{"compound": "Sc3Se", "space_group": "No. 62", "method": "DFT-r2SCAN", "log-log slope of magnetic moment versus volume": 1.16, "bulk modulus [GPa]": 66.1}
{"compound": "Sr2Pt3GaAl4", "space_group": "P-4m2", "method": "DFT-r2SCAN", "main component Vzz of the EFG tensor at Sr [×10²¹ V/m²]": 2.84, "asymmetry parameter of the electric field gradient at Sr": 0.62, "Sr NQCC (absolute value) [MHz]": 20.9, "frequency of the uppermost Sr NQR line [MHz]": 3.38, "main component Vzz of the EFG tensor at Ga [×10²¹ V/m²]": -7.01, "asymmetry parameter of the electric field gradient at Ga": 0.00}
{"compound": "KLaS2", "space_group": "R-3m", "system": "Zr on La's site, in the growth that favours it most", "method": "r²SCAN+rVV10 with HSE06 band edges", "remark": "further charges may be stable", "E_form (EF at midgap) [eV]": -0.46}
{"compound": "WOBr4", "space_group": "No. 79", "method": "r²SCAN+rVV10 and r²SCAN", "elastic stiffness C11 [GPa]": 21.5, "elastic stiffness C12 [GPa]": 11.8, "elastic stiffness C13 [GPa]": 9.0, "elastic stiffness C33 [GPa]": 77.6, "elastic stiffness C44 [GPa]": 9.6, "elastic stiffness C66 [GPa]": 16.4}
{"compound": "barite-type BeBaF4", "method": "DFT-r2SCAN", "b-axis hole effective mass [m0]": 8.7, "c-axis hole mass mh,c [m0]": 22, "effective hole mass parallel to a [m0]": 40}
{"compound": "Cs5S2F", "space_group": "No. 15", "method": "r²SCAN+rVV10", "electron band mass [m0]": 0.37}
{"compound": "CuNiSc", "space_group": "No. 63", "method": "r²SCAN with the coupling to phonons", "Sommerfeld coefficient γ (r2SCAN, SOC-corrected where applicable) [mJ/(mol K²)]": 6.47}
{"compound": "ZnPd3", "space_group": "No. 221", "system": "biaxially strained by -1.5% in the (001) plane", "method": "PET-OMAD-S (machine-learned potential)", "remark": "without LO-TO splitting", "ω_max(Γ) [cm⁻¹]": 233}
{"compound": "Bi3CoZr5", "space_group": "No. 193", "method": "DFT-r2SCAN", "log-log slope of magnetic moment versus volume": 0.84, "bulk modulus [GPa]": 105}
{"compound": "URbOSe2", "space_group": "No. 11", "method": "r²SCAN+rVV10", "distance to the convex hull [meV per atom]": 70, "cohesive energy of the solid [eV per atom]": 5.03, "mass per unit volume [g/cm3]": 5.74, "SOC-corrected formation energy [eV per atom]": -2.033}
{"compound": "InClBr2", "space_group": "C2", "system": "sheet, 3 layers", "method": "rVV10", "cleavage energy [J/m^2]": 0.2}
{"compound": "MgAg2P2S6", "space_group": "No. 15", "system": "temperature: 300 K", "method": "r²SCAN+rVV10", "v_median of heat carriers along the axis of largest κ [km/s]": 1.8, "median relaxation time of heat-carrying phonons along the highest-κ direction [ps]": 14}
{"compound": "La4N2SeS2", "space_group": "No. 12", "method": "r²SCAN+rVV10", "energy separation between the two highest valence bands [eV]": 0.40}
{"compound": "Cmce LaOS(201) on P4/nmm SrHCl(001)", "method": "r²SCAN+rVV10 with HSE06 band edges", "Ev(film) - Ev(substrate) [eV]": 1.85, "Ec(film) - Ec(substrate) [eV]": -0.67}
{"compound": "Bi2OS2", "space_group": "C2/m", "method": "derived from AMSET without the carriers' screening of phonons (r²SCAN's bands fitted to HSE06's, with spin-orbit coupling), and from the phonons' Boltzmann equation (r²SCAN+rVV10)", "n-type zT_max at 600 K with κ_lat extrapolated from 300 K": 0.318}
{"compound": "Ba2LaRh", "space_group": "P4/nmm", "method": "DFT-r2SCAN", "log-log slope of magnetic moment versus volume": 0.73, "bulk modulus [GPa]": 17.8}
{"compound": "Sn6Ag6Ca", "space_group": "No. 71", "method": "DFT-r2SCAN", "D(EF) with spin-orbit interaction [per eV per atom]": 0.33}
{"compound": "AlGa3Zn4Y2", "space_group": "No. 115", "method": "DFT-r2SCAN", "Ga 4p electron count per atom (filled states)": 3.0, "normalized first moment of the occupied Ga 4p projected density of states about EF [eV]": -3.02, "Al 3p electron count per atom (filled states)": 2.6, "normalized first moment of the occupied Al 3p projected density of states about EF [eV]": -3.63}
{"compound": "Pd6Ca2As2P3", "space_group": "No. 139", "method": "DFT-r2SCAN", "Pd 4d electron count per atom (filled states)": 9.3, "normalized first moment of the occupied Pd 4d projected density of states about EF [eV]": -3.51, "As 4s electron count per atom (filled states)": 1.6, "normalized first moment of the occupied As 4s projected density of states about EF [eV]": -11.99, "As 4p electron count per atom (filled states)": 3.8, "normalized first moment of the occupied As 4p projected density of states about EF [eV]": -4.36}
{"compound": "non-crystalline In11Se89", "method": "r²SCAN+rVV10", "remark": "a learned potential made the glass", "dens. [g/cm3]": 4.55}
{"compound": "Ta3YO9", "space_group": "No. 62", "method": "DFT-r2SCAN", "calculated energy gap [eV]": 3.3}
{"compound": "Al6PdSr", "space_group": "No. 123", "method": "DFT-r2SCAN", "E_f [eV per atom]": -0.4}
{"compound": "HgCu2GeSeS3", "space_group": "No. 8", "system": "Hg-site La (La_Hg), growth conditions giving the lowest defect formation energy", "method": "r²SCAN with HSE06 band edges", "E_form (EF at midgap) [eV]": 1.36}
{"compound": "ZnAg2KF5", "space_group": "No. 71", "method": "r²SCAN+SOC", "valence-band spin-splitting energy [meV]": 0.00, "linear spin-splitting coefficient for holes [eV Å]": 0.00, "energy separation of the spin-split conduction bands [meV]": 0.00, "spin-splitting parameter α of the conduction band [eV Å]": 0.00}